Li2Ni3MnO6 (C2) by r²SCAN+U → magnetic moment per formula unit 1.00 μB
monoclinic B2 Rh1 Sc3 (Cm) by DFT-r2SCAN (remark: the magnetic order is undecided) → magnetic moment per formula unit 0.71 μB
tetragonal Ni5 Pd3 (I4/mmm) by vdW-DF-C09 (remark: another spin order may be lower) → magnetic moment per formula unit 4.56 μB
orthorhombic Al1 Ge1 Li1 Se4 (I222) by r²SCAN+rVV10 → magnetic moment per formula unit 0.00 μB
Na2SrGeSb2(PO4)6 (R3) by DFT-r2SCAN → magnetic moment per formula unit 0.00 μB
orthorhombic Cr1 Mo3 Pt1 Rh11 (Amm2) by DFT-PBEsol (remark: the magnetic order is undecided) → magnetic moment per formula unit 0.00 μB
tetragonal F7 K2 Mn2 Na1 (I4/mmm) by PBE+U → magnetic moment per formula unit 0.00 μB
cubic Co2 Fe1 Si1 (Fm$\bar{3}$m) by DFT-PBE → magnetic moment per formula unit 5.42 μB